Compound	Symmetry	Theory	Formation energy from the elements [eV atom⁻¹]
Y2ZnSi3	Imm2	r²SCAN	-0.72
orthorhombic ScHfZr14	Amm2, No. 38	r²SCAN	0.06
RuCo5Al6	Cmmm	GGA-PBEsol	-0.63